Mn₃GeC [I4/mcm] was studied in DFT-r2SCAN, where its electrons per atom (filled shells, C 2p) equals 3.5 and its band centre from the Fermi level (filled shells, C 2p) equals -4.82 eV.